Computed values

[r²SCAN] lithium dihydrogen arsenate (Pna2₁): electron Frohlich coupling = 2.41, electron polaron binding = 200 meV, electron polaron mass = 0.95 m_e, mean longitudinal polar phonon = 80 meV
[r2SCAN+rVV10] orthorhombic Ba₃GeO(010) with a TiO₂(112) [I4₁/amd] overlayer: work of separation = 1.62 J/m², shortest distance across = 1.78 Å
[r²SCAN] potassium molybdenum sulfide K₂Mo₉S₁₁ (R3̄c): elastic constant (C11) = 57.5 GPa, elastic constant (C12) = 45.2 GPa, elastic constant (C13) = 38.9 GPa, elastic constant (C33) = 132 GPa, elastic constant (C44) = 30.5 GPa, elastic constant (C14) = -7.4 GPa
[HSE] In3P (R-3m): theoretical band gap with spin-orbit coupling = 0.00 eV
[HSE] GaInPAs (I-4m2): volume = 24.3 Å³/atom
[r2SCAN+rVV10] Na2In2SiS6 (Cc): density = 3.05 g/cm³, energy above competing phases = 1 meV/atom, cohesive energy = 3.82 eV/atom; vs lab value: density = 3.065 g/cm³ (monoclinic, single crystal, X-ray density)
[HSE] Cu2InAlSSe3 (P1): theoretical widest gap near the Fermi level = 1.594 eV, theoretical gap between filled and empty levels = 1.594 eV
[GGA-PBEsol] RhPt2 (P-3m1): bulk modulus = 292 GPa
[r²SCAN] magnesium tungsten oxide Mg₃WO₆ (P2₁/c): volume = 10.2 Å³/atom
[r²SCAN] AcMnOTe₂ (C2/m), neutral argon interstitial (Arᵢ), 30-site supercell (remark: not the ground state): density of states within about 0.4 eV of the Fermi level = 0.211 states/eV per atom, spin polarisation near the Fermi level = 49.18 %, net spin moment of the cell = 24.62 μB, largest spin moment on one atom = 4.098 μB
[r2SCAN+rVV10] Sr(111) bonded to Ti-ended Ti₂SnC(0001) (remark: this method failed its lab check): work of separation = 1.90 J/m², work of adhesion (at most twice the metal's surface energy) = 0.86 J/m², contact angle = 0 degrees
[r2SCAN+rVV10] C₁₁H₁₄AuCl₄NOS (P1̄): field gradient Vzz (N) = 2.84 ×10²¹ V/m², field gradient's asymmetry (N) = 0.47, quadrupole coupling size (N) = 1.40 MHz, highest NQR line (N) = 1.22 MHz, field gradient Vzz (O) = -18.5 ×10²¹ V/m², field gradient's asymmetry (O) = 0.88
[r²SCAN] bismuth indium sulfide Bi₂In₄S₉ (P3̄c1): theoretical least direct gap = 1.79 eV, theoretical band gap with spin-orbit coupling = 1.36 eV
[r2SCAN+U shifted to the HSE06 gap] Li8FeO6 (P-1): refractive index at long wavelengths = 2.01, electronic permittivity = 4.04, refractive index at 589 nm = 2.21, birefringence at long wavelengths = 0.259, birefringence at 589 nm = 0.442, onset of direct absorption at 1 per μm = 2.57 eV
[r²SCAN] Cs₂Ga₂As₂O₇ (Imm2): electron mass (along a) = 0.72 m_e, electron mass (along b) = 1.4 m_e, electron mass (along c) = 1.8 m_e
[r2SCAN+U+rVV10] cesium rubidium vanadium bromide Cs₂RbVBr₆ (Fm3̄m): theoretical least direct gap = 1.61 eV